Computed values

With r²SCAN+U, we obtain for Co2TeO6 (space group #162) a unit cell volume of 104.1 Å³ and a number of formula units Z of 1.
Calculations on Co2RuTa (space group #123) with PBE yield a unit cell volume of 52.07 Å³ and a number of atoms in the cell of 4.